DFT results

rhombohedral NbNiRh2 (R-3m) | r²SCAN (remark: the magnetic order is undecided) | total spin moment per formula unit 0.49 μB